First-principles data

r²SCAN+rVV10 shifted to the HSE06 gap gives C20H26CuN4O8 [P-1] a lowest photon energy with direct absorption coefficient α_dir ≥ 1 μm⁻¹ of 3.38 eV, a calculated onset–gap separation (E_onset − E_gap) of 0.14 eV, a lowest photon energy with direct absorption coefficient α_dir ≥ 10 μm⁻¹ of 4.45 eV, a direct absorption coefficient at 589 nm of 0.00 per μm and an ideal solar cell efficiency for a 0.5 μm thick absorber with direct absorption only of 0.7 %. r²SCAN+rVV10 predicts that orthorhombic Pd3K2S4 [Fddd, orthorhombic] has a bulk elastic modulus of 32 GPa.